{"formula": "CaLaPt₁₀", "sg": "Pmmm", "xc": "r2SCAN", "formation energy relative to the convex hull [meV per atom]": 0.0, "E_coh [eV per atom]": 5.95, "density of states at the Fermi level [per eV per atom]": 0.64, "bare Sommerfeld coefficient [mJ/(mol K²)]": 18.2, "ρ [g/cm3]": 16.01, "heat of formation with spin-orbit effects included [eV per atom]": -0.685}
{"formula": "AgCu3Cr4O12", "sg": "Im-3", "xc": "r2SCAN+U", "formation energy relative to the convex hull [meV per atom]": 82, "density of states at the Fermi level [per eV per atom]": 0.35, "bare Sommerfeld coefficient [mJ/(mol K²)]": 16.4, "ρ [g/cm3]": 6.13}
{"formula": "Ca₂ScAg₂", "sg": "P4/mbm", "xc": "r2SCAN", "formation energy relative to the convex hull [meV per atom]": 86, "E_coh [eV per atom]": 2.95, "density of states at the Fermi level [per eV per atom]": 0.60, "bare Sommerfeld coefficient [mJ/(mol K²)]": 7.05, "ρ [g/cm3]": 4.34}
{"formula": "La₇Co₂In₃", "sg": "Cmmm", "xc": "r2SCAN", "formation energy relative to the convex hull [meV per atom]": 55, "E_coh [eV per atom]": 4.02, "density of states at the Fermi level [per eV per atom]": 0.71, "bare Sommerfeld coefficient [mJ/(mol K²)]": 20.2, "ρ [g/cm3]": 6.64}
{"formula": "CaMg5Ni2", "sg": "Immm", "xc": "r2SCAN", "formation energy relative to the convex hull [meV per atom]": 96, "E_coh [eV per atom]": 2.53, "density of states at the Fermi level [per eV per atom]": 0.57, "bare Sommerfeld coefficient [mJ/(mol K²)]": 10.72, "ρ [g/cm3]": 2.80}
{"formula": "Fe₄Ni₇Pd", "sg": "P1̄", "xc": "r2SCAN", "formation energy relative to the convex hull [meV per atom]": 80, "E_coh [eV per atom]": 4.66, "density of states at the Fermi level [per eV per atom]": 0.72, "bare Sommerfeld coefficient [mJ/(mol K²)]": 20.5, "ρ [g/cm3]": 8.97}
{"formula": "Bi₂AsSe", "sg": "R3̄m", "xc": "r2SCAN+rVV10", "formation energy relative to the convex hull [meV per atom]": 97, "E_coh [eV per atom]": 2.82, "density of states at the Fermi level [per eV per atom]": 0.48, "bare Sommerfeld coefficient [mJ/(mol K²)]": 4.48, "ρ [g/cm3]": 8.75, "heat of formation with spin-orbit effects included [eV per atom]": -0.087}
{"formula": "TaMo", "sg": "P4/nmm", "xc": "r2SCAN", "formation energy relative to the convex hull [meV per atom]": 15, "E_coh [eV per atom]": 6.98, "density of states at the Fermi level [per eV per atom]": 0.65, "bare Sommerfeld coefficient [mJ/(mol K²)]": 3.08, "ρ [g/cm3]": 13.79, "heat of formation with spin-orbit effects included [eV per atom]": -0.190}
{"formula": "NbPd₃Al₂", "sg": "P4/mmm", "xc": "r2SCAN", "formation energy relative to the convex hull [meV per atom]": 35, "E_coh [eV per atom]": 5.02, "density of states at the Fermi level [per eV per atom]": 0.60, "bare Sommerfeld coefficient [mJ/(mol K²)]": 8.46, "ρ [g/cm3]": 8.70}
{"formula": "Ti₂CuZn₈", "sg": "C2/m", "xc": "r2SCAN", "formation energy relative to the convex hull [meV per atom]": 82, "E_coh [eV per atom]": 2.39, "density of states at the Fermi level [per eV per atom]": 0.33, "bare Sommerfeld coefficient [mJ/(mol K²)]": 8.7, "ρ [g/cm3]": 7.21}
{"formula": "Mg₄Ag₅In", "sg": "P4/mmm", "xc": "r2SCAN", "formation energy relative to the convex hull [meV per atom]": 18, "E_coh [eV per atom]": 2.54, "density of states at the Fermi level [per eV per atom]": 0.27, "bare Sommerfeld coefficient [mJ/(mol K²)]": 6.3, "ρ [g/cm3]": 6.77}
{"formula": "Pd2Ga3", "sg": "P-3m1", "xc": "r2SCAN", "formation energy relative to the convex hull [meV per atom]": 0.0, "E_coh [eV per atom]": 3.88, "density of states at the Fermi level [per eV per atom]": 0.28, "bare Sommerfeld coefficient [mJ/(mol K²)]": 3.25, "ρ [g/cm3]": 8.64}